DFT results

Task: estimate the r2SCAN meta-GGA result for YScAgAu [F-43m, No. 216].
Answer: bulk modulus 92 GPa

Q: What does r2SCAN meta-GGA give for Ge₂C [I-4m2, No. 119]?
A: The lowest optical phonon at the zone centre (negative if imaginary) is 101.3 cm⁻¹.

Task: estimate the r2SCAN meta-GGA result for Mn₄Ni₈Ga₃Ge [R-3m, No. 166].
Answer: electrons per atom (filled shells, Mn 3d) 5.6, band centre from the Fermi level (filled shells, Mn 3d) -3.03 eV, electrons per atom (filled shells, Ni 3d) 8.9, band centre from the Fermi level (filled shells, Ni 3d) -2.37 eV, electrons per atom (filled shells, Ga 4s) 1.3 and band centre from the Fermi level (filled shells, Ga 4s) -7.88 eV

Q: What does r2SCAN+rVV10 with HSE06 band edges give for a CuRhO₂(01-12) (R-3m)/ZnAl₂Te₄(001) (I-4) heterostructure, coincidence cell 3?
A: The valence offset (film less substrate) is -0.421 eV and the conduction offset (film less substrate) is -0.326 eV.

Q: What does HSE06 hybrid DFT give for Fe(AsF₃)₂(AsF₆)₂ [P2₁/c, No. 14]?
A: The sizes of the largest moments within atomic spheres (Fe) is 3.50 μB.

Q: What does r2SCAN+rVV10 with HSE06 band edges give for Ni_Cu in Cu₂CdSiTe₂Se₂ [Fmm2, No. 42]?
A: The zero phonon line (electron capture at charge +1) is 0.69 eV, the relaxation energy (electron capture at charge +1) is 0.11 eV, the emission peak if radiative (electron capture at charge +1) is 0.58 eV and the emission width at 300 K (electron capture at charge +1) is 0.17 eV.

Task: estimate the r2SCAN meta-GGA result for TiSn2O6 [P42/mnm].
Answer: volume 11.5 Å³ per atom

Q: What does LAK give for Ge₄SSe₂Te [I-42m, No. 121]?
A: The density of states within about 0.2 eV of the Fermi level is 0.402 states/eV per atom.

Q: What does HSE06 hybrid DFT give for Rb₄CdP₂ [R-3m, No. 166]?
A: The calculated widest gap near the Fermi level is 1.294 eV and the calculated gap between filled and empty levels is 1.294 eV.

Q: What does OFR2 give for Ba₂Zn [I4/mmm, No. 139]?
A: The density of states within about 0.2 eV of the Fermi level is 1.010 states/eV per atom and the mean Fermi velocity is 4.115 10⁵ m/s.

Task: estimate the r2SCAN with spin–orbit coupling result for hole-type charge carriers in AgZnAsS₃ [Cc, No. 9].
Answer: Seebeck coefficient at 600 K (doping 1e+18 per cm³) 710 μV/K, Seebeck coefficient at 600 K (doping 1e+19 per cm³) 512 μV/K, Seebeck coefficient at 600 K (doping 1e+20 per cm³) 316 μV/K and Seebeck coefficient at 600 K (doping 1e+21 per cm³) 136 μV/K

Task: estimate the r2SCAN+rVV10 result for YScO₂ [R-3m, No. 166].
Answer: elongation of the equilibrium shape 1.25, flatness of the equilibrium shape 1, share of the equilibrium shape on its main form of face 69 %, mean surface energy of the equilibrium shape 1.155 J/m², formation energy of a 5 nm particle -3.041 eV per atom and sphericity of the equilibrium shape 0.89

Task: estimate the r2SCAN with spin–orbit coupling result for CuInZrSeS₂ [Cmcm, No. 63] (remark: The undoped crystal's own electrons and holes change the coefficient by 10 μV/K or more up to 10¹⁸ per cm³ at 600 K and up to 10¹⁹ at 900 K, and the second set's often at heavier doping and lower temperature too. Those values hang on the gap, and on giving electrons and holes the same relaxation time. r2SCAN usually makes a gap too narrow).
Answer: undoped Seebeck coefficient (600 K) -48 μV/K and undoped Seebeck coefficient (900 K) -42 μV/K

Task: estimate the r2SCAN with HSE06 band edges result for La on Sr's site in Ba4SrO5 [I4/m] (in the growth that favours it most).
Answer: formation energy with Fermi level at valence band top (charge +1) -3.56 eV and formation energy with Fermi level at valence band top (charge 0) -0.07 eV

Task: estimate the r2SCAN+rVV10 result for Ir-193 Moessbauer spectrometry of NiIrBi₆ [C2/m, No. 12].
Answer: isomer shift against Ir metal (Ir) -0.51 mm/s

Task: estimate the HSE06 hybrid DFT result for F_N in SiNO glass (atomic ratio Si:N:O = 36.4:18.2:45.5) (mean over sites) (remark: this method failed its lab check in oxides; a learned potential made the glass; HSE06 spreads holes too much in silica; only 1 of 6 sites gave a value).
Answer: effective correlation energy U (charge 0) 3.16 eV